DFT (r2SCAN) gives Y3Pt4Ga7 in C2/m a mean Bader basin volume V_Bader of Y of 15.0 Å^3, a mean Bader basin volume V_Bader of Pt of 24.9 Å^3 and a mean Bader basin volume V_Bader of Ga of 15.7 Å^3.
revTPSS gives Cs2ZnCl3F2 in Amm2 a D(E) averaged from about 0.2 eV below to about 0.2 eV above EF of 1.097 states/eV per atom.